## Tl$_6$PoO$_{12}$ in R$\bar{3}$, #148
r²SCAN results
E above hull: 13 meV per atom
crystal binding energy relative to isolated atoms: 3.34 eV per atom
density of states at the Fermi energy: 0.03 per eV per atom
unrenormalized Sommerfeld coefficient γ$_0$: 1.3 mJ/(mol K²)
D$_{calc}$: 10.16 g/cm³
energy of formation including the spin-orbit interaction: -0.708 eV per atom